Calculated properties

According to PBEsol, intermetallic Zr2VMo2 (R-3m) has a cell volume V (hexagonal axes, Z = 3) of 254.2 Å³.
According to AM05, the tin cobalt germanide SnCoGe (F-43m) has a cell volume V (Z = 4) of 201.7 Å³.
According to PBEsol, intermetallic WPtAl2 (P4/mmm) has a cell volume V of 57.87 Å³ and a number of formula units Z of 1.
According to WC, Hf2BTe (R-3m) has a cell volume V (hexagonal axes) of 223.2 Å³, a number of atoms in the cell of 12 and a volume per atom of 18.60 Å³.
According to r²SCAN, Sr2CoSeO6 (Fm-3m) has a cell volume V of 462.8 Å³ and a number of formula units Z of 4.
At the GAM level, the iron gallium germanide Fe6GaGe (P4/mmm) shows a cell volume V (8 atoms) of 99.72 Å³.
According to r²SCAN, the lutetium copper sulfide LuCu3S3 (R-3) has a cell volume V (hexagonal axes, 42 atoms) of 712.3 Å³.
According to PBE+U, the rubidium cobalt gallium fluoride RbCoGaF6 (Imma) has a cell volume V (36 atoms) of 565.6 Å³.
At the r2SCAN+rVV10 level, the copper vanadium telluride Cu3VTe4 (P3m1) shows a cell volume V of 192.5 Å³ and a number of formula units Z of 1.
According to r²SCAN, MgAu4Ge (C2/c) has a cell volume V of 425.0 Å³ and a number of atoms in the cell of 24.
According to PBE, CuAu-ordered InGaSb2 (P-4m2) has a cell volume V of 132.9 Å³ and a number of atoms in the cell of 4.
According to MACE-MPA-0 (machine-learned potential), α-CuGaO2 has a cell volume V (hexagonal axes, Z = 3) of 137.8 Å³.